Computed values

Crystal  Space group  Theory  Remark  Result
tetragonal Mn2Zr2CSn2  I4/mmm  SevenNet-l3i5 (machine-learned potential)  -  volume of the conventional unit cell (14 atoms) 240.5 Å³
hexagonal sodium scandium selenide NaSc3Se4  P63/mmc  r²SCAN+rVV10  -  unit cell volume (16 atoms) 343.5 Å³
cubic rubidium sodium molybdenum chloride Rb2NaMoCl6  Fm-3m  r²SCAN+U+rVV10  -  conventional cell volume (Z = 4) 1074 Å³
orthorhombic beryllium mercury zinc selenide BeHgZn3Se5  Imm2  r²SCAN  -  unit cell volume (Z = 2) 456.0 Å³; volume per atom 22.80 Å³
orthorhombic Ni2CuIn intermetallic  Amm2  PBEsol  -  unit cell volume (Z = 4) 204.8 Å³; volume per atom 12.80 Å³
MnAuAl2  P4/mmm  r²SCAN  -  cell volume (4 atoms) 59.80 Å³; volume per atom 14.95 Å³
Fr3FeF6  Fm-3m  r²SCAN  -  unit cell volume (40 atoms) 893.9 Å³
Nb3Cr  C2/m  HSE06  -  cell volume V (Z = 2) 130.7 Å³
cubic Rh31Sn intermetallic  Pm-3m  r²SCAN  -  volume of the unit cell 444.8 Å³; number of formula units Z 1
CrB-type ScGa  -  PBEsol  doubtful: two programs disagree under PBEsol  volume of the conventional unit cell (Z = 4) 155.1 Å³; volume per atom 19.39 Å³
orthorhombic cesium indium oxide CsInO2  Pna21  r²SCAN  -  volume of the conventional unit cell (16 atoms) 342.6 Å³
orthorhombic zirconium niobium oxide ZrNbO4  Pmmm  PBEsol  -  unit cell volume (Z = 2) 146.9 Å³; volume per atom 12.24 Å³
tetragonal ZrTaCP  P4/mmm  PBEsol  -  cell volume V 57.13 Å³; number of atoms in the cell 4
pyrite-type ZnSe2  Pa-3  PET-MAD-S 1.6 (machine-learned potential)  -  cell volume V 250.0 Å³; number of atoms in the cell 12
tetragonal tantalum niobium antimonide Ta2NbSb  P42/mmc  LDA  -  unit cell volume 141.5 Å³; number of atoms in the cell 8
orthorhombic Ir2ZnGa intermetallic  Cmmm  SevenNet-0 (machine-learned potential)  -  conventional cell volume (Z = 2) 113.7 Å³; volume per atom 14.21 Å³
La2InTe  Cmcm  r²SCAN+rVV10  -  unit cell volume (Z = 4) 533.3 Å³; volume per atom 33.33 Å³
tetragonal La3ZrPd12 intermetallic  P4/mmm  r²SCAN  -  conventional cell volume (Z = 1) 285.9 Å³
orthorhombic WCoPtNi intermetallic  Pmmm  PET-OMat-S (machine-learned potential)  -  volume of the conventional unit cell (Z = 1) 52.43 Å³
tetragonal calcium platinum gold germanide CaPt2AuGe  P4/nmm  PBE  -  volume of the conventional unit cell 195.6 Å³; number of atoms in the cell 10; volume per atom 19.56 Å³
NbPt3  Pm-3m  MACE-MPA-0 (machine-learned potential)  -  unit cell volume 63.92 Å³; number of formula units Z 1
cubic iron rhodium cobalt silicide FeRhCoSi  F-43m  r²SCAN  -  unit cell volume (Z = 4) 194.6 Å³
orthorhombic gold oxide AuO2  Fmmm  rev-vdW-DF2  -  unit cell volume 198.5 Å³; number of atoms in the cell 12
tetragonal LaHfPd2 intermetallic  P4/mmm  PBEsol  -  conventional cell volume 82.11 Å³; number of formula units Z 1
Fe5Ni6Sn  C2/m  PBEsol  -  cell volume 274.4 Å³; number of formula units Z 2
trigonal yttrium copper zinc phosphide YCuZnP2  P3m1  PBE  -  volume of the conventional unit cell (Z = 1) 89.70 Å³
tetragonal Bi5CN4  I4/m  r²SCAN-L  doubtful: it relaxed to a cell whose proportions differ from the given one's by over 8%  unit-cell volume 362.7 Å³; number of formula units Z 2
trigonal LiCuInGaO4  P3m1  PBE  -  unit-cell volume (Z = 1) 101.3 Å³
rhombohedral francium niobium fluoride FrNbF6  R-3  PET-MAD-S 1.6 (machine-learned potential)  -  cell volume V (hexagonal axes, Z = 3) 459.5 Å³; volume per atom 19.15 Å³
monoclinic thallium cerium copper sulfide Tl2CeCu2S4  C2/m  r²SCANh  -  unit-cell volume 412.0 Å³; number of atoms in the cell 18; volume per atom 22.89 Å³
hexagonal SbTaC2  P63mc  LDA  -  unit cell volume 139.4 Å³; number of atoms in the cell 8
pentaerythritol (C5H12O4)  -  r²SCAN+D3(BJ)  -  unit-cell volume 303.5 Å³; number of atoms in the cell 42